Simulation summary

Boltzmann equation in r2SCAN+U predicts that FeSbO4 (space group Cmmm) (remark: without scattering by spins) has a ratio of maximum to minimum directional lattice thermal conductivity at 300 K from the Boltzmann transport equation with r2SCAN+U of 2.27, a lowest directional κ$_L$ at 300 K (r2SCAN+U, phonon BTE) of 18.64 W/m·K and a κ$_l$,avg at T = 300 K from r²SCAN+U of 29.5 W/m·K.